Calculations on a Li-on-Ca substitution (Li_Ca) in Ca3Ga2P4 (space group C2/c) (site 8f at 0.12 0.37 0.98) with DFT-HSE06 yield a (0/1-) thermodynamic transition level above the valence band edge of 0.01 eV and a (0/1-) thermodynamic transition level below the conduction band edge of 1.67 eV.

Calculations on an interstitial Mn atom (Mn_i) in C (space group Fd-3m) with DD-RSH-CAM yield a (1+/0) thermodynamic transition level above the valence band edge of 2.12 eV, a (1+/0) thermodynamic transition level below the conduction band edge of 3.45 eV, a (0/1-) thermodynamic transition level above the valence band edge of 3.48 eV and a (0/1-) thermodynamic transition level below the conduction band edge of 2.10 eV.

Calculations on an I-on-Se substitution (I_Se) in BaAsSe3 (space group P21/c) (site 4e at 0.36 0.5 0.27) with DD-RSH-CAM yield a (1+/0) thermodynamic transition level above the valence band edge of 1.64 eV, a (1+/0) thermodynamic transition level below the conduction band edge of 1.22 eV, a (0/1-) thermodynamic transition level above the valence band edge of 1.68 eV and a (0/1-) thermodynamic transition level below the conduction band edge of 1.18 eV.

Calculations on S vacancy in AuInS (space group P21/c) with DD-RSH-CAM (remark: further charges may be stable) yield a (2+/0) thermodynamic transition level above the valence band edge of 0.61 eV and a (2+/0) thermodynamic transition level below the conduction band edge of 0.69 eV.

Calculations on Cu on Ho's site in HoCuS2 (space group Pnma) with DFT-HSE06 (remark: further charges may be stable; 4f levels left out) yield a (1-/2-) thermodynamic transition level above the valence band edge of 0.67 eV and a (1-/2-) thermodynamic transition level below the conduction band edge of 1.96 eV.

Calculations on a native Si interstitial (Si_i) in orthorhombic MgSiN2 (space group Pna21) with DFT-HSE06 yield a (2+/1+) thermodynamic transition level above the valence band edge of 3.23 eV, a (2+/1+) thermodynamic transition level below the conduction band edge of 2.30 eV, a (1+/0) thermodynamic transition level above the valence band edge of 3.29 eV and a (1+/0) thermodynamic transition level below the conduction band edge of 2.24 eV.

Calculations on a Te vacancy defect (Vac_Te) in Nb3Sb2Te5 (space group I-43m) (site 8c at 0.34 0.34 0.34) with r2SCAN with HSE06 band edges yield a (1-/2-) thermodynamic transition level above the valence band edge of 1.02 eV, a (1-/2-) thermodynamic transition level below the conduction band edge of 0.23 eV, a (2-/3-) thermodynamic transition level above the valence band edge of 1.23 eV and a (2-/3-) thermodynamic transition level below the conduction band edge of 0.02 eV.

With r2SCAN with HSE06 band edges, we obtain for an interstitial H atom (H_i) in LaCuS2 (space group P21/c) (remark: further charges may be stable) a (1+/1-) thermodynamic transition level above the valence band edge of 1.06 eV and a (1+/1-) thermodynamic transition level below the conduction band edge of 1.13 eV.

With DFT-HSE06, we obtain for interstitial Ca in Ca4Bi2O (space group I4/mmm) (remark: further charges may be stable) a (2+/1+) thermodynamic transition level above the valence band edge of 1.40 eV, a (2+/1+) thermodynamic transition level below the conduction band edge of 0.02 eV, a (1+/0) thermodynamic transition level above the valence band edge of 1.43 eV and a (1+/0) thermodynamic transition level below the conduction band edge of 0.00 eV.

With r2SCAN+rVV10 with HSE06 band edges, we obtain for a S vacancy defect (Vac_S) in KTbS2 (space group R-3m) (remark: further charges may be stable; 4f levels left out) a (2+/1+) thermodynamic transition level above the valence band edge of 1.81 eV, a (2+/1+) thermodynamic transition level below the conduction band edge of 1.38 eV, a (1+/0) thermodynamic transition level above the valence band edge of 2.80 eV and a (1+/0) thermodynamic transition level below the conduction band edge of 0.40 eV.

Calculations on a N-on-O substitution (N_O) in Y4Ti3GeO14 (space group R-3m) (site 18h at 0.14 0.86 0.69) with DFT-HSE06 yield a (3+/2+) thermodynamic transition level above the valence band edge of 1.89 eV and a (3+/2+) thermodynamic transition level below the conduction band edge of 2.60 eV.

Calculations on a S vacancy defect (Vac_S) in SrAl2S4 (space group Fddd) (site 32h at 0.0 0.25 0.67) with r2SCAN with HSE06 band edges (remark: further charges may be stable) yield a (2+/0) thermodynamic transition level above the valence band edge of 2.19 eV, a (2+/0) thermodynamic transition level below the conduction band edge of 2.63 eV, a (0/1-) thermodynamic transition level above the valence band edge of 4.20 eV, a (0/1-) thermodynamic transition level below the conduction band edge of 0.61 eV, a (1-/2-) thermodynamic transition level above the valence band edge of 4.54 eV and a (1-/2-) thermodynamic transition level below the conduction band edge of 0.28 eV.

Calculations on a Tb-on-Ba substitution (Tb_Ba) in norsethite BaMg(CO3)2 (space group R-3c) with DFT-HSE06 (remark: further charges may be stable; 4f levels left out) yield a (1+/1-) thermodynamic transition level above the valence band edge of 4.70 eV, a (1+/1-) thermodynamic transition level below the conduction band edge of 1.58 eV, a (1-/2-) thermodynamic transition level above the valence band edge of 5.56 eV, a (1-/2-) thermodynamic transition level below the conduction band edge of 0.72 eV, a (2-/3-) thermodynamic transition level above the valence band edge of 5.64 eV and a (2-/3-) thermodynamic transition level below the conduction band edge of 0.64 eV.

With DD-RSH-CAM, we obtain for an interstitial H atom (H_i) in Sr6ZrO8 (space group Fm-3m) a (1+/1-) thermodynamic transition level above the valence band edge of 5.08 eV and a (1+/1-) thermodynamic transition level below the conduction band edge of 1.84 eV.

With r2SCAN with HSE06 band edges, we obtain for Mg vacancy in forsterite (Mg2SiO4) (space group Pnma) (site 4a at 0 0 0) (remark: further charges may be stable) a (1-/2-) thermodynamic transition level above the valence band edge of 2.85 eV and a (1-/2-) thermodynamic transition level below the conduction band edge of 3.85 eV.

Calculations on a pair made of a F-on-O substitution and a F-on-O substitution (F_O–F_O) in cubic Sc2O3 (space group Ia-3) with PBE0 yield a (2+/0) thermodynamic transition level above the valence band edge of 5.39 eV, a (0/1-) thermodynamic transition level above the valence band edge of 5.79 eV and a (1-/2-) thermodynamic transition level above the valence band edge of 6.03 eV.

With r2SCAN with HSE06 band edges, we obtain for interstitial Au in MgO (space group Fm-3m) (remark: further charges may be stable) a (3+/2+) thermodynamic transition level above the valence band edge of 0.83 eV, a (3+/2+) thermodynamic transition level below the conduction band edge of 5.71 eV, a (2+/1+) thermodynamic transition level above the valence band edge of 1.13 eV, a (2+/1+) thermodynamic transition level below the conduction band edge of 5.41 eV, a (1+/0) thermodynamic transition level above the valence band edge of 5.19 eV and a (1+/0) thermodynamic transition level below the conduction band edge of 1.35 eV.

With DD-RSH-CAM, we obtain for a La-on-Nb antisite (La_Nb) in scheelite LaNbO4 a (0/2-) thermodynamic transition level above the valence band edge of 2.27 eV and a (0/2-) thermodynamic transition level below the conduction band edge of 4.78 eV.

Calculations on Sn on Bi's site in skippenite (Bi2TeSe2) (space group R-3m) with DFT-HSE06 (remark: further charges may be stable) yield a (1+/1-) thermodynamic transition level above the valence band edge of 0.52 eV and a (1+/1-) thermodynamic transition level below the conduction band edge of 0.68 eV.

With DFT-HSE06, we obtain for a Co-on-Ta substitution (Co_Ta) in TbTaO4 (space group C2/c) (remark: 4f levels left out) a (1-/2-) thermodynamic transition level above the valence band edge of 1.80 eV, a (1-/2-) thermodynamic transition level below the conduction band edge of 3.91 eV, a (2-/3-) thermodynamic transition level above the valence band edge of 3.17 eV and a (2-/3-) thermodynamic transition level below the conduction band edge of 2.53 eV.

With DD-RSH-CAM, we obtain for a native Sn interstitial (Sn_i) in SnPO3F (space group P21/c) a (1-/2-) thermodynamic transition level above the valence band edge of 4.52 eV and a (1-/2-) thermodynamic transition level below the conduction band edge of 1.37 eV.

With r2SCAN with HSE06 band edges, we obtain for a Be vacancy defect (Vac_Be) in BeCdSi2P4 (space group I-4) (remark: further charges may be stable) a (2+/1+) thermodynamic transition level above the valence band edge of 0.48 eV, a (2+/1+) thermodynamic transition level below the conduction band edge of 1.58 eV, a (1+/1-) thermodynamic transition level above the valence band edge of 0.57 eV, a (1+/1-) thermodynamic transition level below the conduction band edge of 1.49 eV, a (1-/2-) thermodynamic transition level above the valence band edge of 0.60 eV and a (1-/2-) thermodynamic transition level below the conduction band edge of 1.46 eV.

Calculations on an Ag-on-Ca antisite (Ag_Ca) in CaAgP (space group P-62m) with r2SCAN with HSE06 band edges yield a (0/1-) thermodynamic transition level above the valence band edge of 0.02 eV and a (0/1-) thermodynamic transition level below the conduction band edge of 0.13 eV.

Calculations on a N-on-O substitution (N_O) in LiTlHPO3 (space group C2) (site 4c at 0.15 0.56 0.59) with r2SCAN+rVV10 with HSE06 band edges (remark: further charges may be stable) yield a (1+/0) thermodynamic transition level above the valence band edge of 1.25 eV, a (1+/0) thermodynamic transition level below the conduction band edge of 3.89 eV, a (0/1-) thermodynamic transition level above the valence band edge of 1.88 eV and a (0/1-) thermodynamic transition level below the conduction band edge of 3.26 eV.